[r2SCAN+rVV10] Bi3Pd4Sr2Sb (P-4m2): occupation n_4d per Pd atom = 9.4, palladium 4d band centre (filled states only, Fermi level at zero) = -3.13 eV, occupation n_6s per Bi atom = 1.8, bismuth 6s band centre (filled states only, Fermi level at zero) = -11.31 eV, occupation n_6p per Bi atom = 3.6, bismuth 6p band centre (filled states only, Fermi level at zero) = -3.09 eV
[PBEsol] ScIn (P4/mmm): density of electronic states g(E) within roughly 0.2 eV on either side of the Fermi level = 0.994 states/eV per atom, mean carrier speed at the Fermi energy = 2.872 10⁵ m/s, G_VRH = 40.10 GPa, modulus of elasticity (Hill average) = 101.9 GPa, elastic constant C11 = 110.2 GPa, elastic constant C12 = 44.51 GPa